Calculated properties

- tetragonal Sn5Mg4 (I4/mmm): DFT-r2SCAN perceptual lightness L* 94, colour parameter a* 1, CIELAB b* (+ yellow, − blue) 2, C* value in CIELAB color space 2